Calculated properties

At the r2SCAN+rVV10 level, a configurationally random alloy of SnS<sub>1−x</sub>Se<sub>x</sub> (x = 0.625) (Pnma) shows a volume of 26.3 Å³ per atom.
According to r2SCAN, Ca<sub>2</sub>MgZn (Cmcm) has a mean Bader charge (Ca) of 1.23 e, a mean Bader charge (Mg) of 0.20 e and a mean Bader charge (Zn) of -2.67 e.
At the r2SCAN level, MgNiPt<sub>4</sub>Ga<sub>2</sub> (P4/mmm) shows a quadrupole coupling size (Ni) of 7.89 MHz and a highest NQR line (Ni) of 3.94 MHz.
According to r2SCAN+U, CaNi<sub>2</sub>O<sub>3</sub>(O<sub>2</sub>) (Pmmn) (at T = 300 K) has a median speed (heat carriers along the worst direction) of 2.3 km/s and a median lifetime (heat carriers along the worst direction) of 11 ps.
According to r2SCAN, Hf2MoRu (P4/mmm) has a permittivity at 633 nm (ε1) of 2.6 and a permittivity at 633 nm (ε2) of 20.
At the r2SCAN+rVV10 level, the rhombohedral Ni<sub>3</sub>S<sub>2</sub>(10-11)/rhombohedral MoS<sub>2</sub>(0001) interface (remark: this method failed a lab check: work of separation) shows a work of separation of 0.453 J/m².
According to r2SCAN, Ba<sub>4</sub>Ir<sub>3</sub>O<sub>10</sub> (P2<sub>1</sub>/c) has a states at Fermi level with spin-orbit coupling of 0.36 per eV per atom.
According to r2SCAN, Sn<sub>2</sub>Si<sub>3</sub> (Imm2) has a lowest optical phonon at the zone centre (negative if imaginary) of 42.98 cm⁻¹.